DFT results

| Formula | Space group | Theory | Result |
|---|---|---|---|
| AgNiMn<sub>3</sub>O<sub>8</sub> | R-3m | r2SCAN+U | conventional cell volume (hexagonal axes) 476.2 Å³; number of atoms in the cell 39 |
| ZrMoTeO8 | P3m1 | PET-OMAD-S+D3(BJ) (machine-learned potential) | unit cell volume (Z = 1) 182.0 Å³; volume per atom 16.55 Å³ |
| Ge<sub>2</sub>SeTe | R-3m | DFT (PBEsol) | volume of the unit cell (hexagonal axes) 292.4 Å³; number of formula units Z 3; volume per atom 24.36 Å³ |
| SrMg<sub>3</sub>SnN<sub>4</sub> | Cm | SevenNet-0 (machine-learned potential) | unit-cell volume 262.9 Å³; number of atoms in the cell 18 |
| YCBr | C2/m | r2SCAN+rVV10 | cell volume V 257.9 Å³; number of atoms in the cell 12 |
| Rb<sub>2</sub>Na<sub>2</sub>TiTe<sub>4</sub> | C222 | DFT (r2SCAN) | unit cell volume 747.2 Å³; number of formula units Z 2 |
| BaSBr | Immm | DFT (PBEsol) | cell volume V 410.9 Å³; number of formula units Z 4 |
| LuSc<sub>3</sub>S<sub>4</sub>F<sub>4</sub> | I4mm | DFT (PBEsol) | conventional cell volume (24 atoms) 330.8 Å³ |
| K<sub>2</sub>CuIrH<sub>6</sub> | P-3m1 | vdW-DF-cx | conventional cell volume (10 atoms) 137.5 Å³ |
| monoclinic Al1 Ga2 In1 N3 P1 | Pm | RPBE | unit cell volume (Z = 1) 119.7 Å³ |
| InGaP2 | P3m1 | DFT (PBE) | cell volume 94.47 Å³; number of formula units Z 1 |
| AlGeBi | P1 | r2SCAN+rVV10 | conventional cell volume (Z = 26) 1975 Å³ |
| ordered CsK<sub>0.5</sub>Rb<sub>0.5</sub>Se | P-4m2 | DFT (r2SCAN) | unit-cell volume (6 atoms) 275.3 Å³ |
| LuAgS<sub>2</sub> | C2 | DFT (r2SCAN) | cell volume (Z = 2) 170.4 Å³ |
| NS<sub>2</sub>O | P-1 | PET-OMAD-S+D3(BJ) (machine-learned potential) | cell volume 271.2 Å³; number of atoms in the cell 16 |
| InSb | - | r2SCAN+D3(BJ) | cell volume V 277.3 Å³; number of formula units Z 4 |